We ran r2SCAN+U on tetragonal Rb2EuMgBi2 [P-4m2, no. 115] and found that its T_N is 11 K, its mean-field ordering temperature is 26 K and its Curie–Weiss temperature is -32 K.
When orthorhombic Sc6AuIn5 [Cmmm, no. 65] is calculated with DFT-r2SCAN, the T_N is 146 K, the mean-field ordering temperature is 208 K, the Curie–Weiss temperature is 156 K and the energy width of the spin-wave spectrum is 522 meV.
We ran DFT-r2SCAN on Sc3Se [Pnma] and found that its T_N is 153 K, its mean-field ordering temperature is 189 K, its Curie–Weiss temperature is 51 K, its energy width of the spin-wave spectrum is 332 meV and its maximum magnon propagation speed is 66 km/s.
We ran DFT-r2SCAN on monoclinic MnGa2S4 [Pm, no. 6] and found that its T_N is 90 K, its mean-field ordering temperature is 270 K, its Curie–Weiss temperature is -304 K, its energy width of the spin-wave spectrum is 30 meV, its maximum magnon propagation speed is 16 km/s and its min. magnon speed is 4.0 km/s. As measured, MnGa2S4 (alpha, monoclinic, C2/c) has a Néel temperature of 23.5 K and a Curie-Weiss temperature of -50 K.